compound & symmetry & method & remark & net spin moment [Bohr magnetons per atom] \\
\hline
2H-WSe2 & P63/mmc, no. 194 & optB86b-vdW & - & 0.0 \\
AcMg3N3 & P63/mmc & r2SCAN & - & 0.0 \\
Mn2Tl7F11 & C2/m, no. 12 & r2SCAN+U & - & 0.0 \\
P2O2ClF3 & P21, no. 4 & r2SCAN+rVV10 & - & 0.0 \\
Sn4La3Li4 & Immm, no. 71 & r2SCAN & - & 0.0 \\
EuMnSbF & P4/nmm & r2SCAN+rVV10 & - & 0.0 \\
AuBe5-type Ni5Zr & F-43m, no. 216 & PBEsol & the magnetic order is undecided & 0.1 \\
W2NbCuS6 & C2, no. 5 & PBE & - & 0.0 \\
VKS2 & I-42d, no. 122 & PBE & - & 0.5 \\
LiNbWO4 & Pmm2 & r2SCAN+U & - & 0.0 \\
Al3Ca2Si & R-3m, no. 166 & r2SCAN & - & 0.0 \\
PbCs2F4 & Pbcn, no. 60 & r2SCAN & - & 0.0 \\
Lu2In3 & P4/m & r2SCAN & - & 0.0 \\
GaNiEr & Pnma, no. 62 & PBE & 4f moments left out & 0.0 \\
KN2 & I4/mmm, no. 139 & r2SCAN & the magnetic order is undecided & 0.2 \\
ReTi2C & I4mm, no. 107 & r2SCAN & - & 0.0 \\